DFT results

Sn6NpLa [#123] | DFT-r2SCAN | energy above the convex hull: 0.0 meV atom⁻¹ | cohesive energy (E_coh): 3.95 eV per atom | N(EF): 0.61 per eV per atom | γ_band: 11.44 mJ/(mol K²) | density ρ: 8.44 g cm⁻³ | ΔEf with SOC: -0.446 eV per atom
AlRu5Y2Si2 [#127] | DFT-r2SCAN | energy above the convex hull: 29 meV atom⁻¹ | cohesive energy (E_coh): 5.96 eV per atom | N(EF): 0.57 per eV per atom | γ_band: 13.4 mJ/(mol K²) | density ρ: 8.07 g cm⁻³
AlRu5Zr2B2 [#127] | DFT-r2SCAN | energy above the convex hull: 0.0 meV atom⁻¹ | cohesive energy (E_coh): 6.61 eV per atom | N(EF): 0.54 per eV per atom | γ_band: 12.8 mJ/(mol K²) | density ρ: 9.19 g cm⁻³
CuRh4La2Sb3 [#115] | DFT-r2SCAN | energy above the convex hull: 0.0 meV atom⁻¹ | cohesive energy (E_coh): 4.96 eV per atom | N(EF): 0.45 per eV per atom | γ_band: 10.5 mJ/(mol K²) | density ρ: 8.98 g cm⁻³ | ΔEf with SOC: -0.841 eV per atom
W14VTi [#65] | DFT-r2SCAN | energy above the convex hull: 14 meV atom⁻¹ | cohesive energy (E_coh): 7.60 eV per atom | N(EF): 0.35 per eV per atom | γ_band: 13.4 mJ/(mol K²) | density ρ: 17.67 g cm⁻³ | ΔEf with SOC: -0.041 eV per atom
CoTmSi2 [#63] | DFT-r2SCAN | energy above the convex hull: 6 meV atom⁻¹ | N(EF): 0.42 per eV per atom | γ_band: 3.92 mJ/(mol K²) | density ρ: 7.56 g cm⁻³
Fe4ZrSi2 [#58] | DFT-r2SCAN | energy above the convex hull: 19 meV atom⁻¹ | cohesive energy (E_coh): 5.22 eV per atom | N(EF): 0.53 per eV per atom | γ_band: 8.82 mJ/(mol K²) | density ρ: 6.55 g cm⁻³; vs lab value: Fe4ZrSi2 (P42/mnm): density 6.63 g/cm³
Ag9La2Ca3 [#21] | DFT-r2SCAN | energy above the convex hull: 95 meV atom⁻¹ | cohesive energy (E_coh): 3.05 eV per atom | N(EF): 0.54 per eV per atom | γ_band: 17.8 mJ/(mol K²) | density ρ: 6.97 g cm⁻³
AgMn4O8 [C2/m] | r2SCAN+U | energy above the convex hull: 78 meV atom⁻¹ | N(EF): 0.20 per eV per atom | γ_band: 6.0 mJ/(mol K²) | density ρ: 4.53 g cm⁻³
Ti2Ta2VB6 [Cmmm] | DFT-r2SCAN | energy above the convex hull: 83 meV atom⁻¹ | cohesive energy (E_coh): 7.00 eV per atom | N(EF): 0.19 per eV per atom | γ_band: 5.1 mJ/(mol K²) | density ρ: 8.65 g cm⁻³ | ΔEf with SOC: -0.899 eV per atom
Sn7Pt2Sr3 [#65] | DFT-r2SCAN | energy above the convex hull: 43 meV atom⁻¹ | cohesive energy (E_coh): 3.94 eV per atom | N(EF): 0.48 per eV per atom | γ_band: 13.4 mJ/(mol K²) | density ρ: 7.61 g cm⁻³ | ΔEf with SOC: -0.638 eV per atom
Zn2TiSc [#123] | DFT-r2SCAN | energy above the convex hull: 29 meV atom⁻¹ | cohesive energy (E_coh): 3.22 eV per atom | N(EF): 0.46 per eV per atom | γ_band: 4.40 mJ/(mol K²) | density ρ: 5.50 g cm⁻³
CeB2C [#166] | DFT-r2SCAN | energy above the convex hull: 0.0 meV atom⁻¹ | cohesive energy (E_coh): 6.59 eV per atom | N(EF): 0.54 per eV per atom | γ_band: 5.04 mJ/(mol K²) | density ρ: 6.06 g cm⁻³
VRh4Pt2 [C2/m] | DFT-r2SCAN | energy above the convex hull: 39 meV atom⁻¹ | cohesive energy (E_coh): 5.68 eV per atom | N(EF): 0.89 per eV per atom | γ_band: 14.77 mJ/(mol K²) | density ρ: 14.44 g cm⁻³ | ΔEf with SOC: -0.281 eV per atom
Pu2CoCsS4 [#63] | DFT-r2SCAN | energy above the convex hull: 16 meV atom⁻¹ | cohesive energy (E_coh): 4.67 eV per atom | N(EF): 0.28 per eV per atom | γ_band: 5.36 mJ/(mol K²) | density ρ: 6.62 g cm⁻³ | ΔEf with SOC: -1.678 eV per atom
Mn4Ga11 [P-1] | DFT-r2SCAN | energy above the convex hull: 73 meV atom⁻¹ | cohesive energy (E_coh): 3.03 eV per atom | N(EF): 0.34 per eV per atom | γ_band: 12.2 mJ/(mol K²) | density ρ: 7.10 g cm⁻³
FeMnV2 [#225] | DFT-r2SCAN | energy above the convex hull: 15 meV atom⁻¹ | cohesive energy (E_coh): 4.46 eV per atom | N(EF): 0.40 per eV per atom | γ_band: 3.80 mJ/(mol K²) | density ρ: 6.67 g cm⁻³
Hf4YN6 [#63] | DFT-r2SCAN | energy above the convex hull: 0.0 meV atom⁻¹ | cohesive energy (E_coh): 7.27 eV per atom | N(EF): 0.10 per eV per atom | γ_band: 2.4 mJ/(mol K²) | density ρ: 10.79 g cm⁻³ | ΔEf with SOC: -1.965 eV per atom
HfZrZn2Ga2 [P-3m1] | DFT-r2SCAN | energy above the convex hull: 13 meV atom⁻¹ | cohesive energy (E_coh): 3.95 eV per atom | N(EF): 0.33 per eV per atom | γ_band: 4.74 mJ/(mol K²) | density ρ: 8.89 g cm⁻³ | ΔEf with SOC: -0.499 eV per atom
FeCr [#129] | DFT-r2SCAN | energy above the convex hull: 152 meV atom⁻¹ | cohesive energy (E_coh): 3.92 eV per atom | N(EF): 0.79 per eV per atom | γ_band: 3.74 mJ/(mol K²) | density ρ: 7.25 g cm⁻³
Zn2Pd5Mg [#139] | DFT-r2SCAN | energy above the convex hull: 0.0 meV atom⁻¹ | cohesive energy (E_coh): 3.72 eV per atom | N(EF): 0.17 per eV per atom | γ_band: 3.20 mJ/(mol K²) | density ρ: 9.78 g cm⁻³
Ag4ScY [#123] | DFT-r2SCAN | energy above the convex hull: 10 meV atom⁻¹ | cohesive energy (E_coh): 3.56 eV per atom | N(EF): 0.39 per eV per atom | γ_band: 5.52 mJ/(mol K²) | density ρ: 7.87 g cm⁻³
Al2In3Y3 [#63] | DFT-r2SCAN | energy above the convex hull: 53 meV atom⁻¹ | cohesive energy (E_coh): 3.90 eV per atom | N(EF): 0.68 per eV per atom | γ_band: 12.88 mJ/(mol K²) | density ρ: 5.64 g cm⁻³
Sc2SiS [#63] | DFT-r2SCAN | energy above the convex hull: 0.0 meV atom⁻¹ | cohesive energy (E_coh): 5.42 eV per atom | N(EF): 0.44 per eV per atom | γ_band: 4.16 mJ/(mol K²) | density ρ: 3.48 g cm⁻³
Nb4HfSb4 [#87] | DFT-r2SCAN | energy above the convex hull: 52 meV atom⁻¹ | cohesive energy (E_coh): 5.07 eV per atom | N(EF): 0.43 per eV per atom | γ_band: 9.18 mJ/(mol K²) | density ρ: 8.76 g cm⁻³ | ΔEf with SOC: -0.373 eV per atom
ZnAu6Hf2 [#12] | DFT-r2SCAN | energy above the convex hull: 19 meV atom⁻¹ | cohesive energy (E_coh): 4.31 eV per atom | N(EF): 0.33 per eV per atom | γ_band: 6.93 mJ/(mol K²) | density ρ: 16.54 g cm⁻³ | ΔEf with SOC: -0.480 eV per atom
AlPdNiLa [#164] | DFT-r2SCAN | energy above the convex hull: 71 meV atom⁻¹ | cohesive energy (E_coh): 4.76 eV per atom | N(EF): 0.54 per eV per atom | γ_band: 5.08 mJ/(mol K²) | density ρ: 6.97 g cm⁻³
GaCrRh2 [#225] | DFT-r2SCAN | energy above the convex hull: 0.0 meV atom⁻¹ | cohesive energy (E_coh): 4.79 eV per atom | N(EF): 0.96 per eV per atom | γ_band: 9.04 mJ/(mol K²) | density ρ: 9.98 g cm⁻³
Ti6NiN3 [#11] | DFT-r2SCAN | energy above the convex hull: 72 meV atom⁻¹ | cohesive energy (E_coh): 6.01 eV per atom | N(EF): 0.51 per eV per atom | γ_band: 12.0 mJ/(mol K²) | density ρ: 5.36 g cm⁻³
RhMgCa3 [#12] | DFT-r2SCAN | energy above the convex hull: 77 meV atom⁻¹ | cohesive energy (E_coh): 2.89 eV per atom | N(EF): 0.56 per eV per atom | γ_band: 6.60 mJ/(mol K²) | density ρ: 2.85 g cm⁻³
SnAgBa4 [#15] | DFT-r2SCAN | energy above the convex hull: 75 meV atom⁻¹ | cohesive energy (E_coh): 2.78 eV per atom | N(EF): 0.76 per eV per atom | γ_band: 10.80 mJ/(mol K²) | density ρ: 4.59 g cm⁻³ | ΔEf with SOC: -0.399 eV per atom
V3F10 [Pmma] | r2SCAN+U | energy above the convex hull: 55 meV atom⁻¹ | N(EF): 0.26 per eV per atom | γ_band: 7.9 mJ/(mol K²) | density ρ: 3.39 g cm⁻³